First-principles data

Within r²SCAN, orthorhombic BaTm2O4 [#62] (remark: without LO-TO splitting) is found to have a top zone-centre optical mode of 585 cm⁻¹.

Within r2SCAN+U, monoclinic BiCoO(PO4) [#14] (remark: without LO-TO splitting) is found to have a top zone-centre optical mode of 1106 cm⁻¹.

Within PET-OMat-S (machine-learned potential), orthorhombic MnCo5Al6 [#65] (remark: without LO-TO splitting) is found to have a top zone-centre optical mode of 382 cm⁻¹.

Within SevenNet-0 (machine-learned potential), cubic Pd2CuSn [#225] (cell parameters taken from Ni2CuSn) (remark: without LO-TO splitting) is found to have a top zone-centre optical mode of 207 cm⁻¹.